Computed values

KPdSn2 (Cmcm) by r2SCAN meta-GGA => unit cell volume 438.4 Å³, number of formula units Z 4, volume per atom 27.40 Å³